compound & space group & case & method & remark & result \\
\hline
Tb2CoGe2 & C2/m & - & DFT-r2SCAN & - & shear modulus of elasticity 57.2 GPa; elastic modulus (E) 142 GPa; transverse contraction ratio 0.24; mass per unit volume 8.69 g/cm^3; bulk modulus (K) 88.7 GPa; universal elastic anisotropy index 0.23 \\
CuInUSe3 & Cmcm & - & r²SCAN+rVV10 & - & closest Cu–Se contact distance 2.42 Å; closest U–Se contact distance 2.83 Å; closest In–Se contact distance 3.27 Å \\
Mn2GaO4 & P4122 & - & r²SCAN+U & - & formation energy -2.09 eV atom⁻¹ \\
GeSb2Te4 & Pbam & (100) surface, ending in Sb over Te and Te, from the bulk band edges & r²SCAN+rVV10 & - & surface ionization energy 4.38 eV \\
IrIn2Ga & I41/amd & - & DFT-r2SCAN & - & elastic constant C11 169 GPa; elastic constant C12 20.1 GPa; elastic constant C13 12.1 GPa; elastic constant C33 218 GPa; elastic constant C44 15.3 GPa; elastic constant C66 5.6 GPa \\
Y2Se2S & Immm & - & r²SCAN+rVV10 & - & shear modulus of elasticity 28.3 GPa; elastic modulus (E) 71.5 GPa; transverse contraction ratio 0.26; mass per unit volume 4.45 g/cm^3; bulk modulus (K) 47.3 GPa; universal elastic anisotropy index 2.1 \\
KCl(100)/HfGeO4(001) heterojunction & - & - & r²SCAN+rVV10 with HSE06 band edges & - & valence band step from the substrate to the film 0.799 eV; conduction band step from the substrate to the film 1.15 eV \\
BaCu8As4 & I4/m & - & DFT-PBEsol & - & phonon cutoff energy 32 meV \\
AmOBr3 & C2/m & - & r²SCAN+rVV10 & - & μ_Am 4.62 μB; μ_O -0.27 μB \\
amorphous Si57B43 oxynitride with 17% N & - & - & r²SCAN+rVV10 & a learned potential made the glass & longitudinal speed of sound 6.11 km/s; transverse acoustic velocity 3.49 km/s \\
Ba2ZrSe2S2 & I4/mmm & holes & HSE06 with spin–orbit coupling & - & Seebeck coefficient at 300 K and a carrier concentration of 1e+18 cm⁻³ 494 uV/K; Seebeck coefficient at 300 K and a carrier concentration of 1e+19 cm⁻³ 305 uV/K; Seebeck coefficient at 300 K and a carrier concentration of 1e+20 cm⁻³ 171 uV/K; Seebeck coefficient at 300 K and a carrier concentration of 1e+21 cm⁻³ 72 uV/K \\
Bi3GaO6 & Cmc21 & - & r²SCAN shifted to the HSE06 gap with spin–orbit coupling & - & index of refraction along a at a wavelength of 589 nm 2.57; refractive index along the b axis at 589 nm 2.50; n (E ∥ c, λ = 589 nm) 2.53 \\